DFT results

## CsCoS2 (R3m, #160)
r2SCAN meta-GGA results
elastic constant C13: 29.70 GPa
elastic constant C33: 130.3 GPa
elastic constant C44: 32.11 GPa
VRH Poisson's ratio: 0.244
polycrystalline longitudinal sound velocity: 4.946 km s⁻¹
transverse acoustic velocity vT in polycrystalline form: 2.878 km s⁻¹

## Zn2V3O8 (C2/m, #12), neutral zinc vacancy (Vac(Zn)), Zn-rich chemical potentials
r2SCAN+U results
change in net magnetisation: 2 Bohr magnetons

## ordered BaSe0.8Te0.2 (Immm, #71)
r2SCAN meta-GGA results
average volume per atom: 38.2 Å^3/atom

## CrP2O7 (P2_1, #4)
r2SCAN+U results
average volume per atom: 12.4 Å^3/atom

## GdCuIn (P-62m, #189)
r2SCAN meta-GGA results
density of states within about 0.2 eV of the Fermi energy: 0.465 states/eV per atom
spin polarisation in the vicinity of the Fermi level: -4.13 %
largest atomic spin magnetic moment: 6.887 Bohr magnetons

## Ca2La2Co (P4/mmm, #123)
r2SCAN meta-GGA results
Ca-3d N(EF) per eV per Ca atom: 0.49
La-5d N(EF) per eV per La atom: 1.01
La-4f N(EF) per eV per La atom: 0.095
Co-3d N(EF) per eV per Co atom: 0.35

## InS (I4/mmm)
GW (G₀W₀@r2SCAN) results
calculated Eg: 0.71 eV
measured: InS (orthorhombic, Pnnm): band gap 1.9 eV

## Mg4Mo2O9 (P-3c1)
r2SCAN meta-GGA results
remark: without LO-TO splitting
highest optical phonon frequency at Γ: 778 cm^-1

## strontium gallate (P2_1/c, #14), fluorine at the oxygen position (F(O)), Wyck. 4e, frac. coords 0.19 0.72 0.42, defect's lowest-energy growth limit
r2SCAN with HSE06 band edges results
formation energy (charge +1, Fermi level at VBM): -2.18 eV
formation energy (charge 0, Fermi level at VBM): 1.56 eV
formation energy (charge -1, Fermi level at VBM): 5.89 eV

## zinc tungstate, (001) film, thickness ≈ 8 Å, indexed as {101} in the underlying tetragonal cell
GAM results
ionization potential: 6.98 eV

## Cu2Ga2Te3S (C2)
r2SCAN meta-GGA results
remark: no self-trapped carrier was found
EST(h⁺): 0.00 eV

## MgCoP4O12(100) slab (C2/c, #15), top layer O (out of PO), then half a plane of Co, O, P (out of PO) and O, from the bulk band edges
r2SCAN+U results
surface electron affinity: 4.41 eV

## Tl3MoCl7 (Cm, #8)
HSE06 hybrid DFT results
size of the largest magnetic moment inside any molybdenum atomic sphere: 1.39 Bohr magnetons

## GdScO3 (Pnma)
r2SCAN+rVV10 results
calculated Eg: 4.64 eV

## LaMg2Au2Sn2 (R-3m)
r2SCAN meta-GGA results
modulus of rigidity (G): 27.3 GPa
E: 72.9 GPa
negative ratio of transverse to axial strain: 0.34
D_calc: 8.50 g/cm^3
bulk modulus (K): 71.6 GPa
Ranganathan–Ostoja-Starzewski anisotropy index: 8.8

## CuCmOS (P4/nmm, #129)
r2SCAN meta-GGA results
ab-plane hole mass: 0.98 m_0
hole effective mass along the c axis: 7.0 m_0

## Sc2Cu2S2TeSe (Cm, #8)
optB88-vdW results
remark: doubtful: it includes the strain energy of another functional's geometry
enthalpy of formation: -1.21 eV/atom

## Sr2Zr3O8 (C2/m, #12), niobium at the zirconium position (Nb(Zr)), site multiplicity 4, Wyckoff letter h, frac. coords 0 0.26 0.5
DD-RSH-CAM results
trap level Et − Ev (+/0): 4.95 eV
trap depth Ec − Et (+/0): 2.24 eV
trap level Et − Ev (0/−): 5.83 eV
trap depth Ec − Et (0/−): 1.37 eV

## Ga2O3, Co migration by the interstitial mechanism, β-phase, charge +3
HSE06 hybrid DFT results
remark: r2SCAN's barrier changed by -0.31 eV from the smaller supercell to the larger, so it may not be converged in the cell's size; At the highest saddle the closed shell isn't the lowest electronic state; If the spin changes on the way, to 4 unpaired electrons, the barrier in r2SCAN in the smaller cell could be as low as 1.05 eV; In r2SCAN, in the smaller cell, this record's own spin lies at only 0.96 eV at the highest saddle of the path with 4 unpaired electrons; If the spin changes on the way, to 2 unpaired electrons, the barrier in r2SCAN could be as low as 0.83 eV; If the spin changes on the way, to 2 unpaired electrons, the barrier in HSE06 could be as low as 0.78 eV; In r2SCAN, in the smaller cell, this record's own spin lies at only 0.80 eV at the highest saddle of the path with 2 unpaired electrons; r2SCAN's value in the smaller cell, where this and the later corrections are taken, differs from the larger cell's by 0.31 eV; this method missed its lab check
migration energy along the [0 1 0] direction: 1.86 eV

## Tc2P3(100) slab (C2/m, #12), 10.2 Å thin film
HSE06 hybrid DFT results
vacuum work function: 5.19 eV

## KCuF2 (R-3m)
GGA-PBEsol results
CBM effective mass: 1.14 m_0

## HfNbP (Pnma, #62)
r2SCAN meta-GGA results
Hf 5d PDOS per atom integrated over occupied states: 3.1
centre of gravity of the occupied Hf 5d states with respect to the Fermi energy: -2.85 eV
Nb 4d PDOS per atom integrated over occupied states: 4.4
centre of gravity of the occupied Nb 4d states with respect to the Fermi energy: -2.75 eV
P 3p PDOS per atom integrated over occupied states: 3.6
centre of gravity of the occupied P 3p states with respect to the Fermi energy: -4.96 eV

## Na4HClBr2 (P2/m, #10)
PET-OMAD-S (machine-learned potential) results
lowest optical phonon frequency at Γ (imaginary shown as negative): 28.78 cm^-1

## NbVO4 (P2_1/c, #14)
r2SCAN+U results
CBM effective mass: 1.10 m_0